First-principles data

With r2SCAN, we obtain for CeZr7O16 (I-4m2, no. 119) a volume of the conventional unit cell of 555.4 Å³ and a number of atoms in the cell of 48.
With optB86b-vdW, we obtain for Rh2Pt (P-3m1, no. 164) a volume of the conventional unit cell (Z = 1) of 42.93 Å³ and a volume per atom of 14.31 Å³.
Calculations on Sr2AgIn2 (Amm2, no. 38) with r2SCAN yield a volume of the conventional unit cell (Z = 2) of 302.1 Å³.
With r2SCAN+D4, we obtain for AlNbBr8 (Cmcm, no. 63) a volume of the conventional unit cell of 1309 Å³ and a number of atoms in the cell of 40.
With r2SCAN, we obtain for LaWN3 (R3c) a volume of the conventional unit cell (hexagonal axes) of 388.5 Å³, a number of formula units Z of 6 and a volume per atom of 12.95 Å³.
Calculations on CrTaN2 (R-3m) with PBEsol yield a volume of the conventional unit cell (hexagonal axes, 12 atoms) of 113.3 Å³.
Calculations on fluorite-type CoSi2 (Fm-3m, no. 225) with r2SCAN yield a volume of the conventional unit cell of 150.0 Å³ and a number of formula units Z of 4.
With r2SCAN+U, we obtain for MnSnO4 (I41md, no. 109) a volume of the conventional unit cell of 256.8 Å³, a number of atoms in the cell of 24 and a volume per atom of 10.70 Å³.
With PBEsol, we obtain for PtHg5 (Cmmm) a volume of the conventional unit cell of 240.0 Å³ and a number of atoms in the cell of 12.
With r2SCAN, we obtain for LuSc3In4 (I4/mmm, no. 139) a volume of the conventional unit cell of 366.0 Å³, a number of atoms in the cell of 16 and a volume per atom of 22.87 Å³.
With PBEsol+D3(BJ), we obtain for ZnCdC2O6 (R-3, no. 148) a volume of the conventional unit cell (hexagonal axes) of 306.9 Å³ and a number of formula units Z of 3.
Calculations on Zr2Rh4NiPd (Cmmm, no. 65) with PET-OMat-S (machine-learned potential) yield a volume of the conventional unit cell (16 atoms) of 243.9 Å³.
Calculations on KCaBi (P4/nmm, no. 129) with vdW-DF-cx yield a volume of the conventional unit cell of 239.0 Å³ and a number of atoms in the cell of 6.
Calculations on Cs2Pm2HfTe6 (C2/m, no. 12) with r2SCAN+rVV10 yield a volume of the conventional unit cell of 905.7 Å³ and a number of formula units Z of 2.
With rSCAN, we obtain for HfSi2O6 (C222, no. 21) a volume of the conventional unit cell (Z = 2) of 301.4 Å³.
Calculations on CaPtP (P-6m2, no. 187) with LDA yield a volume of the conventional unit cell (3 atoms) of 57.03 Å³ and a volume per atom of 19.01 Å³.
Calculations on Al (Fm-3m) with MEAM (force field) yield a volume of the conventional unit cell of 66.03 Å³ and a number of atoms in the cell of 4.
Calculations on PrMn2Ge2 (I4/mmm, no. 139) with r2SCAN (remark: doubtful) yield a volume of the conventional unit cell (Z = 2) of 197.8 Å³.
Calculations on InI (Cmcm, no. 63) with PBE0 yield a volume of the conventional unit cell of 308.4 Å³, a number of atoms in the cell of 8 and a volume per atom of 38.55 Å³.
With r2SCAN, we obtain for ZrTi2GeO8 (Pmmm, no. 47) a volume of the conventional unit cell of 129.8 Å³ and a number of atoms in the cell of 12.
With HSE06, we obtain for CsCdInTe3 (C2/c) a volume of the conventional unit cell (96 atoms) of 3987 Å³.
Calculations on Pd5SnPb (P4/mmm, no. 123) with PBEsol yield a volume of the conventional unit cell (7 atoms) of 122.3 Å³ and a volume per atom of 17.47 Å³.
Calculations on TaPd3 (P63/mmc, no. 194) with r2SCAN+SOC yield a volume of the conventional unit cell (8 atoms) of 121.7 Å³.
With r2SCAN, we obtain for La3Zn2Ga (Cmmm, no. 65) a volume of the conventional unit cell (12 atoms) of 319.8 Å³.
Calculations on Rh2In3Sn (Fmm2) with HSE06 yield a volume of the conventional unit cell (Z = 4) of 472.1 Å³ and a volume per atom of 19.67 Å³.
Calculations on BiCuTeSe (P63mc, no. 186) with r2SCAN+rVV10 yield a volume of the conventional unit cell of 210.2 Å³ and a number of atoms in the cell of 8.
With r2SCAN+rVV10, we obtain for SrCa2P2 (P-3m1) a volume of the conventional unit cell (Z = 1) of 141.5 Å³ and a volume per atom of 28.31 Å³.
With PBEsol, we obtain for MgTiIrIn (F-43m, no. 216) a volume of the conventional unit cell of 261.0 Å³ and a number of atoms in the cell of 16.
With r2SCAN, we obtain for Mg4SnSiO8 (P3m1, no. 156) a volume of the conventional unit cell of 157.0 Å³, a number of formula units Z of 1 and a volume per atom of 11.21 Å³.
With r2SCAN+rVV10, we obtain for KLiCeBr6 (P-31c, no. 163) a volume of the conventional unit cell (18 atoms) of 605.9 Å³.
Calculations on alpha-GeTe with vdW-DF-cx yield a volume of the conventional unit cell (hexagonal axes) of 166.4 Å³, a number of formula units Z of 3 and a volume per atom of 27.74 Å³.
Calculations on Ta10VCr (C2/m, no. 12) with PBEsol yield a volume of the conventional unit cell (24 atoms) of 402.4 Å³.